crystal	symmetry	theory	result
Y2ScGa2	C2/m	DFT (r2SCAN)	shear modulus 38.8 GPa; Young's modulus 97.2 GPa; Poisson ratio 0.25; density 4.98 g/cm³; hydrostatic bulk modulus 65.2 GPa; universal anisotropy index 1.3
Ag8InGa2	C2/m	DFT (r2SCAN)	states at the Fermi level per eV per atom of its element (Ag 4d) 0.050; states at the Fermi level per eV per atom of its element (In 5s) 0.099; states at the Fermi level per eV per atom of its element (In 5p) 0.53; states at the Fermi level per eV per atom of its element (Ga 4s) 0.092; states at the Fermi level per eV per atom of its element (Ga 4p) 0.48